Computed values

[PET-MAD-S 1.6 (machine-learned potential)] CdZn3S4 (Pmn2_1): unit cell volume (16 atoms) = 335.2 Å³
[PET-OMAD-S (machine-learned potential)] NaMgAs (P4/nmm): conventional cell volume = 136.7 Å³, number of formula units Z = 2